## CuAl₂PSe₂ (I4̄m2)
HSE12 results
calculated energy band gap: 2.4 eV

## VSbSe (C2/m)
HSE06 hybrid DFT results
calculated energy band gap: 0.0 eV

## orthorhombic Pt₃Si
r2SCAN meta-GGA results
bulk elastic modulus: 221 GPa

## Sc₂O₃/GaP insulator-semiconductor interface
r2SCAN with hybrid band edges results
remark: a learned potential made the glass; this method failed its lab check
conduction band offset ΔE_c (positive if lower in GaP): 1.302 eV
valence band offset ΔE_v (positive if lower in Sc₂O₃): 2.238 eV

## Rb3Cr2PuSe6 (C2/m)
HSE06 hybrid DFT results
calculated energy band gap: 1.4 eV

## PtAuIn4 (P4/mmm)
r2SCAN meta-GGA results
C_abs/V of a small sphere in water (400–700 nm): 16 μm²/μm³
C_abs/V of a small sphere in water (700–1350 nm): 3.2 μm²/μm³

## Co₂FeSnO₆ (R3)
r2SCAN+U results
maximum phonon frequency: 678 1/cm
highest LO phonon frequency at Γ: 671 1/cm
mean phonon frequency: 378 1/cm
Debye temperature θ_D from the average phonon frequency: 725 K
largest gap in the vibrational density of states (VDOS): 15 1/cm
E_ZPE: 70.3 meV per atom

## Na₅BiO₅ (C2/m)
r2SCAN, from the elastic constants results
polycrystalline P-wave velocity V_P: 5.30 km/s
S-wave velocity V_S of the polycrystalline aggregate: 3.11 km/s
Debye characteristic temperature from elastic data: 425 K

## Sc₃AlO (Pm3̄m)
HSE06 hybrid DFT results
volume: 17 Å³ per atom

## In2SnS (I-42d), +0.75% biaxial strain in the (001) plane
r2SCAN meta-GGA results
ΔE vs. the undeformed cell: 0.570 meV per atom
mean in-plane normal stress in the tension-positive convention: 0.391 GPa

## Bi₂Sn₃Te₂S₄ (R3̄m), valence-band holes
HSE06 + SOC results
300 K Seebeck coefficient when doped to 1e+18 carriers per cubic centimeter: 265 μV/K
300 K Seebeck coefficient when doped to 1e+19 carriers per cubic centimeter: 300 μV/K
300 K Seebeck coefficient when doped to 1e+20 carriers per cubic centimeter: 142 μV/K
300 K Seebeck coefficient when doped to 1e+21 carriers per cubic centimeter: 23 μV/K

## YFeGe₂ (R3̄m)
MACE-MPA-0 (machine-learned potential) results
remark: not the ground state
bulk elastic modulus: 98 GPa

## Fm-3m ZrB12(111) on P-3c1 Mg4Ta2O9(0001)
r2SCAN+rVV10 results
remark: this method failed a lab check: work of separation
work of interfacial separation: 1.20 J m-2

## SrTi(BO₃)₂ (R3̄), 600 K
r2SCAN meta-GGA results
third-order force as a percentage of the second-order force for classical thermal displacements: 19
Γ_4ph as a percentage of Γ_total for heat-carrying phonons: 15
100 × κ_C/(κ_P + κ_C): 20

## TiV₂Pt (Ama2)
r2SCAN meta-GGA results
bulk elastic modulus: 190 GPa

## HfWGeSi₃ (P4mm)
PET-OMAD-S (machine-learned potential) results
heat of formation: -0.4 eV atom⁻¹

## spinel MgSc₂Te₄
r2SCAN+rVV10 results
electron DOS effective mass: 0.42 m_e
CB effective density of states at 300 K: 6.8e+18 cm^-3
energy separation between the two lowest conduction bands: 0.34 eV
effective hole mass: 0.57 m_e
hole DOS mass m_dh: 1.3 m_e
hole effective density of states (Nv) at 300 K: 3.6e+19 cm^-3

## Sr₃AuSn₃Bi₂ (P6̄2m)
r2SCAN+rVV10 results
mean Bader effective charge Q_B of Sr: 1.38 e
mean Bader effective charge Q_B of Au: -1.08 e
mean Bader effective charge Q_B of Sn: -0.24 e
mean Bader effective charge Q_B of Bi: -1.16 e

## Cs₄NaHg₃F₁₂ (Im3̄m)
r2SCAN meta-GGA results
relative change in magnetic moment per unit volumetric strain, (dM/M)/(dV/V): 0.15
bulk modulus −V(∂P/∂V): 45.4 GPa

## La4CuAl3 (P4/mmm)
r2SCAN meta-GGA results
bulk elastic modulus: 51 GPa

## Ca₂GaGe₃ (Cm)
r2SCAN meta-GGA results
electric field gradient (EFG) V_zz at gallium nuclei: -4.13 ×10²¹ V/m²
EFG asymmetry (Ga): 0.78
unsigned quadrupole coupling constant (QCC) of Ga: 17.1 MHz
highest pure quadrupole resonance frequency of gallium: 9.37 MHz

## CaC2-type SrC₂
HSE06 hybrid DFT results
calculated energy band gap: 3.0 eV

## CuFeSe₂ (P4̄2m)
r2SCAN meta-GGA results
ratio of bulk modulus to shear modulus: 1.91
longitudinal wave speed c_L: 3.52 km/s
S-wave velocity V_S: 1.96 km/s
mean sound velocity v_m: 2.18 km/s
Debye temperature: 236 K
κ_ph,min: 0.55 W/mK

## BaCrNiAs₂ (I4̄m2), biaxially strained by +2.4% in the (100) plane
r2SCAN meta-GGA results
remark: doubtful
lattice parameter c: 13.54 Å
crystallographic density D_x: 6.051 g/cm³
⟨d_NN⟩: 2.635 Å
minimum distance from As to its nearest neighbors: 2.425 Å
longest As–X distance (X = first-shell neighbor): 2.462 Å
ε_zz (z normal to the (100) plane): -1.233 %